SeO2 (P42/mbc): theory against experiment

Formation energy: expt.: -230 kJ/mol, or -0.795 eV/atom (formation enthalpy, 298 K); -225.4 kJ/mol, or -0.7787 eV/atom (formation enthalpy, tetragonal, 298.15 K); -236.1 kJ/mol, or -0.8157 eV/atom (formation enthalpy, 298 K); -225.35 kJ/mol, or -0.77853 eV/atom (formation enthalpy, 298 K) | calculated: DFT (PBE) -0.683 eV/atom; r²SCAN0 -0.642 eV/atom; PBE+D3 -0.719 eV/atom; HSE06+D3(BJ) -0.662 eV/atom; r²SCAN+D3(BJ) -0.731 eV/atom; optB88-vdW -0.78 eV/atom; r2SCAN meta-GGA -0.705 eV/atom; PET-OMat (a learned potential that was trained on PBE), at its own relaxed structure and not DFT's -0.684 eV/atom; BEEF-vdW, with its ensemble's spread -0.654 eV/atom; vdW-DF3-opt2 -0.779 eV/atom; DFT (PBEsol) -0.754 eV/atom; rVV10 -0.772 eV/atom; rev-vdW-DF2 -0.749 eV/atom; DFT-LDA -0.949 eV/atom
Lattice constant c: expt.: 5.08 Å (selenolite, 299 K, X-ray diffraction); 5.05 Å (tetragonal) | calculated: vdW-DF2 5.311 Å; PBE+D3 5.138 Å; r2SCAN meta-GGA 5.092 Å; DFT (PBEsol) 5.078 Å; r²SCANh 5.066 Å; DFT-LDA 4.99 Å; r²SCAN+rVV10 5.065 Å; DFT (PBE) 5.208 Å; BLYP 5.31 Å; r²SCAN+D4 5.072 Å; PBE0 5.076 Å; HSE06 hybrid DFT 5.08 Å; revTPSS 5.118 Å; AM05 5.13 Å
Heat capacity at 300 K: expt.: 58.1 J/(mol K) (heat capacity, tetragonal, 298.15 K); 58 J/(mol K) (heat capacity) | calculated: r²SCAN+rVV10, quasi-harmonic to first order, at constant pressure, with the electrons' part, if any 57.9 J/(K mol SeO2)